Computed values

PET-OMAD-S (machine-learned potential) run on AlAuS2 [I-42d, No. 122] finished: volume of the unit cell = 327.9 Å³, number of formula units Z = 4
r2SCAN meta-GGA run on BeIr2Fe [Fm-3m, No. 225] finished: volume of the unit cell = 196.3 Å³, number of formula units Z = 4, volume per atom = 12.27 Å³
SevenNet-0+D3(BJ) (machine-learned potential) run on demicheleite-(I) (bismuth sulfoiodide) [Pnma, No. 62] finished: volume of the unit cell = 358.2 Å³, number of atoms in the cell = 12
r2SCAN+U run on RuCoO3 [R-3, No. 148] finished: volume of the unit cell (hexagonal axes) = 312.3 Å³, number of atoms in the cell = 30, volume per atom = 10.41 Å³